{"formula": "rhombohedral Zr₃Al₂C₄ (zirconium aluminum carbide)", "sg": "#166", "case": "wavelength: 633, thickness: 10", "xc": "PBE, for the best-conducting or the mean polarisation", "lowest plasmon energy ħω_p (highest-conductivity or averaged polarization) [eV]": 19.46}
{"formula": "tetragonal NaMnAlAs₂ (sodium manganese aluminum arsenide)", "sg": "#119", "xc": "r²SCAN", "D_calc [g/cc]": 3.86, "E_coh per atom [eV/atom]": 3.29}